Calculated properties

We ran r2SCAN on Au1 Pd5 Te1 [P4/mmm, tetragonal] and found that its density is 11.81 g/cm³, its energy above competing phases is 3 meV/atom, its cohesive energy is 3.94 eV/atom and its states at Fermi level is 0.46 per eV per atom.
When O2 Sc2 Se1 [P-3m1, trigonal] is calculated with PBEsol, the hole mass (harmonic mean over directions) is 0.452 m_e, the shear modulus (Hill average) is 75.02 GPa, the Young's modulus (Hill average) is 190.4 GPa, the elastic constant C11 is 224.5 GPa and the elastic constant C12 is 95.86 GPa.
When Pu2O2S (plutonium(III) oxysulfide) [P-3m1, trigonal] is calculated with r2SCAN, the energy of formation is -3.21 eV per atom.
We ran r2SCAN+rVV10 on Ce2 Cs2 S3 Se1 [P3m1, trigonal] and found that its electron mass (in the ab plane) is 1.4 m_e and its electron mass (along c) is 1.1 m_e.
We ran r2SCAN on YRuPtGe2 [I-4m2] (remark: metallic, and in good metals electrons carry most of the heat) and found that its bulk over shear modulus is 1.98, its longitudinal sound speed is 5.03 km/s, its transverse sound speed is 2.77 km/s, its mean sound speed is 3.08 km/s, its Debye temperature is 352 K and its minimum lattice thermal conductivity is 0.87 W/(m K).
We ran r2SCAN on Ti8PtCu3 [P4/mmm] and found that its states at Fermi level with spin-orbit coupling is 0.43 per eV per atom and its cohesive energy with spin-orbit coupling is 4.76 eV/atom.
We ran r2SCAN+rVV10 on PdCrTe6 [P-1] and found that its field gradient Vzz (Pd) is 2.03 ×10²¹ V/m², its field gradient's asymmetry (Pd) is 0.07, its quadrupole coupling size (Pd) is 32.5 MHz, its highest NQR line (Pd) is 9.73 MHz, its field gradient Vzz (Cr) is -2.27 ×10²¹ V/m² and its field gradient's asymmetry (Cr) is 0.60.
We ran r2SCAN on O13 Pb4 Sb2 Zr2 [Imm2, orthorhombic] and found that its electrons per atom (filled shells, Sb 5s) is 0.7, its band centre from the valence band top (filled shells, Sb 5s) is -8.01 eV, its electrons per atom (filled shells, Sb 5p) is 1.0, its band centre from the valence band top (filled shells, Sb 5p) is -4.65 eV, its electrons per atom (filled shells, O 2p) is 5.0 and its band centre from the valence band top (filled shells, O 2p) is -2.25 eV.
We ran rev-vdW-DF2 on As1 F1 O1 [P2_1, monoclinic] (+0.5% biaxial strain parallel to (010)) and found that its longest distance from F to its first shell of neighbours is 1.824 Å and its strain normal to the (010) plane is -0.264 %.
We ran r2SCAN-L on TeS2 (tellurium disulfide) [R-3m, rhombohedral] (+1.2% [11-20] uniaxial strain) and found that its calculated band gap is 0.34 eV.
When Au1 Ti2 Zn1 [P4/mmm, tetragonal] is calculated with r2SCAN, the field gradient Vzz (Ti) is 2.21 ×10²¹ V/m², the field gradient's asymmetry (Ti) is 0.80, the quadrupole coupling size (Ti) is 13.2 MHz, the highest NQR line (Ti) is 2.64 MHz, the field gradient Vzz (Zn) is -4.35 ×10²¹ V/m² and the field gradient's asymmetry (Zn) is 0.00.
We ran r2SCAN+rVV10 on Br1 I1 Rh2 Te2 [Cm, monoclinic] (at T = 300 K) and found that its median free path (heat carriers) is 40 nm, its median speed (heat carriers) is 1.9 km/s and its median lifetime (heat carriers) is 18 ps.
When ilmenite magnesium titanate is calculated with r2SCAN, the depth of the self-trapped electron's level is 1.65 eV and the electron self-trapping energy is 0.68 eV.
When Cs3SrCu2Br9 [P-3m1] is calculated with r2SCAN+rVV10, the energy above hull is 56 meV/atom, the cohesive energy is 3.18 eV/atom and the density is 4.67 g/cm³.
When O vacancy in BaBi2O6 [P-31m] is calculated with HSE06, the transition level above valence band (+2/+1) is 1.84 eV, the transition level below conduction band (+2/+1) is 0.98 eV, the transition level above valence band (+1/0) is 2.14 eV, the transition level below conduction band (+1/0) is 0.68 eV, the transition level above valence band (0/-1) is 2.61 eV and the transition level below conduction band (0/-1) is 0.21 eV.
When the K_{Ba} defect in Ba1 O17 Si5 Y4 [P2_1/m, monoclinic] is calculated with r2SCAN with HSE06 band edges (remark: further charges may be stable), the zero phonon line (electron capture at charge 0) is 5.06 eV, the relaxation energy (electron capture at charge 0) is 1.43 eV, the mean phonon energy (electron capture at charge 0) is 72 meV, the lower bound on the Huang Rhys factor (electron capture at charge 0) is 19.7, the classical barrier to nonradiative capture (electron capture at charge 0) is 2.32 eV and the emission peak if radiative (electron capture at charge 0) is 3.64 eV.
When Ga5 Pt1 Sc6 [Cmmm, orthorhombic] is calculated with r2SCAN, the nearest neighbours (Sc–Pt) is 2.85 Å and the nearest neighbours (Sc–Ga) is 2.87 Å.
We ran HSE06 on the Te_{Y} defect in O12 Te1 Y6 [R-3, rhombohedral] (remark: further charges may be stable) and found that its transition level above valence band (+3/+1) is 1.38 eV and its transition level below conduction band (+3/+1) is 3.37 eV.
We ran r2SCAN+rVV10 on C20H10ClN5OS [P-1] and found that its energy above hull is 286 meV/atom, its cohesive energy is 5.47 eV/atom and its density is 1.61 g/cm³.
When BaNbO(IO3)5 [Cc] is calculated with r2SCAN, the energy above hull is 0.0 meV/atom, the cohesive energy is 3.61 eV/atom, the density is 5.12 g/cm³ and the formation energy with spin-orbit coupling is -0.982 eV/atom.
We ran r2SCAN on As1 Cu1 F7 Sr1 [P-1, triclinic] and found that its density is 4.12 g/cm³, its energy above competing phases is 46 meV/atom and its cohesive energy is 4.17 eV/atom.
We ran r2SCAN on N1 Sc4 Sn2 [I4/mmm, tetragonal] and found that its shear modulus is 47.2 GPa, its Young's modulus is 120 GPa, its Poisson ratio is 0.27, its density is 5.01 g/cm³, its hydrostatic bulk modulus is 88.9 GPa and its universal anisotropy index is 1.0.
We ran r2SCAN+rVV10 on BaBiAs [P21/m] and found that its states at the Fermi level is 0.37 per eV per atom.
When Ge1 Pd2(210) surface [Pnma, orthorhombic] is calculated with r2SCAN, the surface energy is 1.28 J/m².
We ran r2SCAN on C3 Nb4 O2 [Cm, monoclinic] and found that its calculated band gap is 0.00 eV.
We ran r2SCAN on the V_{Sn} (q = 0) defect in Ge1 N2 Sn1 Y4 [P-6m2, hexagonal] (Sn-rich) (remark: Another defect let the crystal relax to a form that is 4 meV per atom lower, so the crystal may be unstable, though in a metal so small a gain may come from the sampling of k-points) and found that its unrelaxed formation energy is 2.56 eV.
We ran r2SCAN on Ca1 Ga2 Zn2 [I4/mmm, tetragonal] and found that its states at the Fermi level per eV per atom of its element (Ca 3d) is 0.36, its states at the Fermi level per eV per atom of its element (Zn 3d) is 0.011, its states at the Fermi level per eV per atom of its element (Ga 4s) is 0.059 and its states at the Fermi level per eV per atom of its element (Ga 4p) is 0.37.
When 1L-PdSe2 contacted by lead (111) is calculated with r2SCAN+rVV10, the unrelaxed work of separation is 0.474 J/m², the spacing is 2.932 Å, the work function of the contact is 3.895 eV and the change of vacuum level on adding the sheet is 0.594 eV.
We ran r2SCAN on Ba3 Ir2 O9 Sm1 [P6_3/mmc, hexagonal] and found that its net moment without 4f moments is 0.96 μB per formula unit, its magnetisation without 4f moments is 0.050 T and its spin polarisation at Fermi level percent without 4f moments is -59.
When the H_{i} defect in PtAs2 (platinum diarsenide) [Pa-3, cubic] (optimal growth conditions for forming the defect) is calculated with r2SCAN with HSE06 band edges, the formation energy with Fermi level at valence band top (charge +1) is 1.64 eV, the formation energy with Fermi level at valence band top (charge 0) is 2.25 eV and the formation energy with Fermi level at valence band top (charge -1) is 3.00 eV.
We ran r2SCAN on Ge6 Ir7 Mn4 [Im-3m, cubic] and found that its field gradient Vzz (Mn) is 6.98 ×10²¹ V/m², its field gradient's asymmetry (Mn) is 0.00, its quadrupole coupling size (Mn) is 55.7 MHz, its highest NQR line (Mn) is 16.7 MHz, its field gradient Vzz (Ge) is -8.41 ×10²¹ V/m² and its field gradient's asymmetry (Ge) is 0.00.
When Al4 Au3 Ga1 La2 [P-4m2, tetragonal] is calculated with r2SCAN, the plasma energy (a) is 5.4 eV and the plasma energy (c) is 3.3 eV.